| Crystal | Symmetry | Case | Theory | Remark | Result |
|---|---|---|---|---|---|
| VHfS4 | I-4 | in the ferromagnetic phase | MS-B86bl | doubtful: it includes the strain energy of another functional's geometry | formation energy -0.82 eV per atom |
| Ag6Sn9GeP12 | I-4 | temperature: 900, bands: hse06, carriers: electrons, doping: 19 | AMSET without the carriers' screening of phonons (r2SCAN's bands fitted to HSE06's, with spin-orbit coupling) | - | AMSET-predicted Seebeck coefficient α at 900 K for 10¹⁹ cm⁻³ electron doping -356 μV/K; (S²σ)_max (n-type, T = 900 K, AMSET) 30.2 μW/(cm K²); (S²σ)_max along the best-performing axis (n-type, T = 900 K, AMSET) 32.5 μW/(cm K²); AMSET peak σS² along the most favourable axis divided by σS² along the least favourable axis at equal n-type doping and 900 K 1.3; maximum n-type thermoelectric figure of merit at 900 K for an assumed κ_L 1.45 |
| CoNi2Rh | Ama2 | - | r2SCAN | - | plasma energy 5.51 eV; root mean square (RMS) electron velocity on the Fermi surface 3.77 ×10⁵ m/s; product of electrical resistivity ρ and carrier mean free path λ 8.00 ×10⁻¹⁶ Ω m²; plasma frequency along the direction where it is lowest 5.36 eV; largest principal value of ω_p 5.69 eV; best-axis ρλ 7.23 ×10⁻¹⁶ Ω m² |
| rutile tin dioxide | - | C substitutional on O (C(O)), in the growth limit that most favours this defect | r2SCAN with HSE06 band edges | - | defect formation energy of the +4 charge state for E_F at the valence band edge -2.90 eV |